First-principles data

- RbVBr3 (P63/mmc): MACE-MPA-0 (machine-learned potential) cell volume V 327.8 Å³, number of atoms in the cell 10, volume per atom 32.78 Å³
- B2 CaO: SCAN+rVV10 cell volume V (2 atoms) 24.47 Å³
- rhombohedral TlSbO3 (R3m): HSEsol cell volume V (hexagonal axes) 861.6 Å³, number of atoms in the cell 60
- orthorhombic NiCrTaB2 (Imm2): r2SCAN cell volume V (10 atoms) 99.20 Å³
- rhombohedral NiBa2Po3O12 (R-3m): r2SCAN cell volume V (hexagonal axes) 865.6 Å³, number of atoms in the cell 54
- hexagonal InHf4C2As (P-6m2): LDA cell volume V 127.8 Å³, number of formula units Z 1
- orthorhombic Hf2CoO5 (Cmc21): r2SCAN+U cell volume V 354.6 Å³, number of atoms in the cell 32, volume per atom 11.08 Å³
- monoclinic NiCrO4·H2O (C2/c): r2SCAN+U cell volume V (Z = 4) 378.7 Å³